First-principles data

orthorhombic lithium manganese oxide (Imma), start: r²SCAN by spin-polarised G0W0 from r2SCAN (with PBEsol+U's spin-orbit coupling added) -> CBM spin splitting (G0W0+SOC, r²SCAN starting point) 0.26 eV, r2SCAN+G0W0+SOC separation between the conduction band edge and the lowest unoccupied d state 0.00 eV